Simulation summary

## C₁₂H₁₃IN₂O₄ [P2₁, no. 4]
r²SCAN+rVV10 results
distance to the next valence band: 0.00 eV

## Zn4(C2O4)(PO4)2·2H2O [P21/c]
r²SCAN+rVV10 results
distance to the next valence band: 0.00 eV